Computed values

DFT (r2SCAN) run on PbHf3O8(210) slab (space group P-42m, No. 111) finished: E_surf = 1.70 J m⁻²
r2SCAN+rVV10 run on Cu3Au (111) coating on LaAlO3 (10−14) (remark: this method failed a lab check: a work of adhesion's change between two substrates) finished: W_sep = 1.12 J m⁻², work of adhesion (lesser of the work of separation and twice the metal surface energy) = 1.12 J m⁻², contact angle (CA) = 108 degrees